Calculated properties

| formula | symmetry | system | experiment | functional | remark | result |
|---|---|---|---|---|---|---|
| alpha-B | - | biaxial ε∥ = -2.4%, (10-10) plane | unstrained B (β-rhombohedral, R-3m): hole mass = 1.8 m_e | PBEsol+D3(BJ) | - | orientationally averaged effective hole mass (harmonic average) 0.274 m0 |
| KO3Br | R3m, #160 | biaxial ε∥ = +2.4%, (0001) plane | - | PBEsol | - | orientationally averaged effective hole mass (harmonic average) 2.492 m0; elastic strain energy 2.432 meV atom⁻¹; average in-plane normal stress (+ tensile, − compressive) 1.020 GPa |
| defect chalcopyrite ZnGa2S4 | - | lattice parameters set to CdGa2S4 values | - | BLYP+D3(BJ) | - | orientationally averaged effective hole mass (harmonic average) 0.509 m0 |
| tetragonal BaTiO3 | - | - | - | GLLB-SC | doubtful | orientationally averaged effective hole mass (harmonic average) 1.323 m0 |
| clausthalite (PbSe) | - | biaxial ε∥ = +0.75%, (001) plane | unstrained PbSe (Fm-3m): hole mass = 0.34 m_e (weighted average) | PBEsol | doubtful: the gap is so narrow that the bands may be inverted | orientationally averaged effective hole mass (harmonic average) 0.096 m0 |
| ZrTiN2Cl2 | P2/m, #10 | - | - | r²SCAN | - | orientationally averaged effective hole mass (harmonic average) 0.886 m0 |
| cubic BAs | F-43m | +1.6% biaxial strain in the (111) plane | - | MS2 | - | orientationally averaged effective hole mass (harmonic average) 0.255 m0; elastic strain energy 7.820 meV atom⁻¹; average in-plane normal stress (+ tensile, − compressive) 5.880 GPa |
| SnGe4STe4 | R3m | +0.75% biaxial strain in the (11-20) plane | - | PBE | doubtful | orientationally averaged effective hole mass (harmonic average) 0.199 m0 |